Ga<sub>2</sub>CuSc<sub>2</sub> in C2/m by r²SCAN -> mean Bader basin volume (Sc) 12.2 Å³, mean Bader basin volume (Cu) 18.2 Å³, mean Bader basin volume (Ga) 23.3 Å³
Hf2SiC in P63/mmc by r²SCAN -> density 10.67 g/cm³, energy above competing phases 126 meV/atom, cohesive energy 7.10 eV/atom, states at Fermi level 0.34 per eV per atom
ordered BaSe<sub>0.25</sub>S<sub>0.75</sub> in Cmmm by r²SCAN+rVV10 -> bulk modulus 45 GPa
Ca2NI in P63/mmc, at 300 K by r²SCAN -> lattice thermal conductivity within one 100 nm grain (a) 3.8 W/(m K), lattice thermal conductivity within one 100 nm grain (b) 3.8 W/(m K), lattice thermal conductivity within one 100 nm grain (c) 1.6 W/(m K)